DFT results

r²SCAN predicts that Mg2Pd3Au3 (space group Pmm2) (1 + 1 superlattice) has an average distance from Au to its 12 nearest neighbors of 2.845 angstrom.